Calculations on TlAlSc$_{2}$ in Fm-3m, no. 225 with PET-OMat-S (machine-learned potential) yield an elastic stiffness coefficient c$_{11}$ of 65.41 GPa, an elastic stiffness coefficient c$_{12}$ of 70.20 GPa and an elastic stiffness coefficient c$_{44}$ of 53.39 GPa.

Calculations on V6Pt7 in R-3m with PET-OMat-S (machine-learned potential) (remark: doubtful: the cell is unstable against strain in DFT) yield an elastic stiffness coefficient c$_{11}$ of 327.4 GPa, an elastic stiffness coefficient c$_{12}$ of 141.8 GPa, an elastic stiffness coefficient c$_{13}$ of 94.98 GPa, an elastic stiffness coefficient c$_{33}$ of 350.3 GPa and an elastic stiffness coefficient c$_{44}$ of -180.0 GPa.

With SevenNet-0 (machine-learned potential), we obtain for TaNi3Al2 in P4/mmm an elastic stiffness coefficient c$_{11}$ of 133.7 GPa, an elastic stiffness coefficient c$_{12}$ of 137.0 GPa, an elastic stiffness coefficient c$_{13}$ of 146.5 GPa, an elastic stiffness coefficient c$_{33}$ of 190.8 GPa and an elastic stiffness coefficient c$_{44}$ of 50.25 GPa.